First-principles data

WNbCSi [Pmm2, orthorhombic] | PBEsol+DMFT | coefficient of the T-linear term in the electronic heat capacity: 4.424 mJ/(mol K²)
TiIn, film, in (001) orientation,, approximately 10 Å in thickness, {10-10}-oriented in the parent hexagonal frame, gallium in place of the outermost indium | PBEsol+DMFT | coefficient of the T-linear term in the electronic heat capacity: 12.190 mJ/(mol K²)
Ti2TaAl9 [Fmmm] | PBEsol+DMFT | coefficient of the T-linear term in the electronic heat capacity: 10.72 mJ/(mol K²)
SrCaIrRh3 [R3m, rhombohedral], under biaxial strain of +2% in the (11-20) plane | PBEsol+DMFT | coefficient of the T-linear term in the electronic heat capacity: 20.928 mJ/(mol K²)
V3Pd6CuAg2 [Cmmm, orthorhombic] | PBEsol+DMFT | coefficient of the T-linear term in the electronic heat capacity: 35.87 mJ/(mol K²)
TlIn3Cu2Cl4Br4 [Amm2] | PBEsol+DMFT | coefficient of the T-linear term in the electronic heat capacity: 19.66 mJ/(mol K²)
Ta2RhTe6 [C2/m] | PBEsol+DMFT | coefficient of the T-linear term in the electronic heat capacity: 10.368 mJ/(mol K²)
Fe2CoB2 [P4/mbm, tetragonal] | PBEsol+DMFT | coefficient of the T-linear term in the electronic heat capacity: 57.45 mJ/(mol K²)
MgTi2B6 [P6/mmm, hexagonal] | PBEsol+DMFT | coefficient of the T-linear term in the electronic heat capacity: 4.509 mJ/(mol K²)
Mo2VS6 [C2/m] | PBEsol+DMFT | coefficient of the T-linear term in the electronic heat capacity: 14.598 mJ/(mol K²)
W2TiC3 [I4/mmm, tetragonal] | PBEsol+DMFT | coefficient of the T-linear term in the electronic heat capacity: 5.706 mJ/(mol K²)
PtSn2Nb2S10 [P-3m1, trigonal] | PBEsol+DMFT | coefficient of the T-linear term in the electronic heat capacity: 15.00 mJ/(mol K²)
spinel MgTi2O4, +1.2% uniaxial deformation along [111] | PBEsol+DMFT | coefficient of the T-linear term in the electronic heat capacity: 20.748 mJ/(mol K²)
MoSi [P4/nmm, tetragonal] | PBEsol+DMFT | coefficient of the T-linear term in the electronic heat capacity: 1.502 mJ/(mol K²)
Ti3Cd2 [R-3m], on the lattice of Ti3Al2 | PBEsol+DMFT | coefficient of the T-linear term in the electronic heat capacity: 34.365 mJ/(mol K²)
MoIr3Al2 [P4/mmm, tetragonal] | PBEsol+DMFT | coefficient of the T-linear term in the electronic heat capacity: 3.210 mJ/(mol K²)
RuIr2Co2 [P-3m1], (10-10) surface, 6.9 Å film | PBEsol+DMFT | coefficient of the T-linear term in the electronic heat capacity: 82.65 mJ/(mol K²)
Rh2CuSi [Immm, orthorhombic] | PBEsol+DMFT | coefficient of the T-linear term in the electronic heat capacity: 4.008 mJ/(mol K²)
ZrV2Mn [Immm, orthorhombic] | PBEsol+DMFT | coefficient of the T-linear term in the electronic heat capacity: 14.064 mJ/(mol K²)
La3Pt2NiIn3 [P-62m] | PBEsol+DMFT | coefficient of the T-linear term in the electronic heat capacity: 21.429 mJ/(mol K²)
ZrNi2P2 [I4/mmm, tetragonal], under biaxial strain of +0.5% in the (100) plane | PBEsol+DMFT | coefficient of the T-linear term in the electronic heat capacity: 4.560 mJ/(mol K²)
TiVAl2 [P4/mmm] | PBEsol+DMFT | coefficient of the T-linear term in the electronic heat capacity: 9.320 mJ/(mol K²)
HfTiVN3 [P3m1, trigonal] | PBEsol+DMFT | coefficient of the T-linear term in the electronic heat capacity: 24.708 mJ/(mol K²)
ScRhPtPd [Pmmm, orthorhombic] | PBEsol+DMFT | coefficient of the T-linear term in the electronic heat capacity: 11.412 mJ/(mol K²)